Simulation summary

Compound, Space group, System, Method, Result
MgHgS2, I-42d, at 300 K, r2SCAN, frequency below which phonons contribute 50% of κL in 100 nm grains 50 cm⁻¹; frequency below which phonons contribute 90% of κL in 100 nm grains 272 cm⁻¹
Al2AsSb, "C222, no. 21", -, PET-OMat-S (machine-learned potential), "G_VRH 33.70 GPa; aggregate Young's modulus Y (VRH) 84.56 GPa; Poisson's ratio (Voigt–Reuss–Hill average) 0.255; HV (empirical estimate) 5.088 GPa; speed of sound (longitudinal, polycrystalline) 5.123 km s⁻¹; transverse sound velocity vt of the polycrystalline aggregate 2.939 km s⁻¹"
SrLaMnWO6, I-4, -, r2SCAN+U, convex hull distance ΔE_hull 47 meV atom⁻¹; density ρ 7.09 g/cc
Sc3Ag4Sn4, "Immm, no. 71", -, r2SCAN, real part ε1 of the complex permittivity for 633 nm light 5.5; absorptive part ε2 of the complex permittivity for 633 nm light 24
Ni3Pt3Al2, "Pmmm, no. 47", -, r2SCAN, electronic density of states N(EF) with SO coupling 0.46 per eV per atom; binding energy per atom relative to free atoms (SOC included) 5.16 eV/atom
Ba3Zn5Sc2O11, "F-43m, no. 216", -, r2SCAN, ΔHf -2.54 eV/atom
CrNi2Pt8, "C2/m, no. 12", -, r2SCAN, size of the spin moment per chromium atom with spin-orbit interaction included 3.09 Bohr magnetons; size of the spin moment per nickel atom with spin-orbit interaction included 0.96 Bohr magnetons; size of the spin moment per platinum atom with spin-orbit interaction included 0.19 Bohr magnetons; net spin moment with SOC 0.02 μB per formula unit
Cs3Rh2F9, "P63/mmc, no. 194", T = 300 K, r2SCAN, a-axis lattice thermal conductivity of a single 100 nm grain 0.48 W/(m·K); lattice contribution to the thermal conductivity along b within one grain of size 100 nm 0.48 W/(m·K); κL along c in a single 100 nm grain 0.62 W/(m·K)
Nb6FeIr, "Pm-3, no. 200", -, r2SCAN, θCW -605 K; magnon bandwidth 202 meV
HfTa2, P-3m1, -, r2SCAN+D4, incompressibility 161 GPa
MgTiIrAl, "F-43m, no. 216", -, PBEsol+DMFT, largest lasting magnetic moment of any d shell in the paramagnetic regime 0.056 Bohr magnetons; largest instantaneous d-electron local moment 1.635 Bohr magnetons
MgVF4, "Cmmm, no. 65", T = 600 K, r2SCAN+U, frequency ω at which the normalized cumulative κL reaches 50% 124 cm⁻¹; frequency ω at which the normalized cumulative κL reaches 90% 281 cm⁻¹